{"formula": "H-phase Ti2CS", "case": "under biaxial strain of +1% in the (0001) plane", "xc": "PBEsol", "near-Fermi-level density of states (DOS, window half-width ≈ 0.2 eV) [states/eV per atom]": 0.253, "strain energy Es [meV/atom]": 3.027, "average in-plane stress (tensile positive) [GPa]": 3.820}
{"formula": "Mn3 O12 Sr3 W2", "sg": "C2", "xc": "r²SCAN", "density [g/cm3]": 6.59, "energy above the convex hull of competing phases [meV/atom]": 45, "E_coh [eV atom⁻¹]": 5.85}
{"formula": "Mo2 Ta1 Ti1", "sg": "Fm-3m", "xc": "r²SCAN", "near-Fermi-level density of states (DOS, window half-width ≈ 0.2 eV) [states/eV per atom]": 1.181, "⟨vF⟩ [10⁵ m/s]": 4.997, "unscreened plasma energy averaged over polarisation directions [eV]": 7.836, "⟨ρλ⟩ (orientational average) [10⁻¹⁶ Ω m²]": 4.999}
{"formula": "Ag1 Br1 I1", "sg": "Cm", "case": "wavelength: 700, thickness: 10", "xc": "r2SCAN, from the optical spectrum", "intraband plasma frequency [eV]": 3.73}
{"formula": "TaSCl", "sg": "R3m", "xc": "r2SCAN+rVV10", "density [g/cm3]": 7.18, "E_coh [eV atom⁻¹]": 5.62}
{"formula": "Cs1 Lu1 O2", "sg": "P63/mmc", "xc": "r²SCAN", "shear modulus G [GPa]": 49, "modulus of elasticity [GPa]": 125}
{"formula": "Co1 Rh2 Se4", "sg": "Fd-3m", "xc": "r2SCAN linear response, Monte Carlo", "Néel point calculated by the linear-response method [K]": 289}
{"formula": "Al1 Mn1 Nd3 S7", "sg": "P63", "xc": "r²SCAN", "remark": "4f moments left out", "largest atomic magnetic moment [μ_B]": 4.22, "Js [T]": 0.00, "energy of the lowest non-ferromagnetic order relative to the ferromagnetic state [meV per magnetic atom]": -91}